First-principles data

According to r2SCAN meta-GGA, Ba3AlSb2O9 (P-3m1, #164) has a field gradient Vzz (Al) of -0.10 ×10²¹ V/m², a field gradient's asymmetry (Al) of 0.00, a quadrupole coupling size (Al) of 0.344 MHz, a highest NQR line (Al) of 0.103 MHz, a field gradient Vzz (Sb) of -1.29 ×10²¹ V/m² and a field gradient's asymmetry (Sb) of 0.00.
At the r2SCAN meta-GGA level, K2NaAgF6 (Fm-3m, #225) shows a field gradient Vzz (K) of 0.00 ×10²¹ V/m², a field gradient Vzz (Na) of 0.00 ×10²¹ V/m², a field gradient Vzz (Ag) of 0.00 ×10²¹ V/m², a field gradient Vzz (F) of 12.7 ×10²¹ V/m² and a field gradient's asymmetry (F) of 0.00.
According to r²SCAN+rVV10, ordered Sn0.5Ge0.5S (P21/m, #11) has a field gradient Vzz (Sn) of -14.7 ×10²¹ V/m², a field gradient's asymmetry (Sn) of 0.17, a field gradient Vzz (Ge) of -8.15 ×10²¹ V/m², a field gradient's asymmetry (Ge) of 0.39, a quadrupole coupling size (Ge) of 38.6 MHz and a highest NQR line (Ge) of 6.35 MHz.
At the r2SCAN meta-GGA level, La3Mg3IrIn2 (P-62m, #189) shows a field gradient Vzz (La) of 10.9 ×10²¹ V/m², a field gradient's asymmetry (La) of 0.32, a quadrupole coupling size (La) of 54.4 MHz, a highest NQR line (La) of 11.5 MHz and a field gradient Vzz (Mg) of 0.27 ×10²¹ V/m².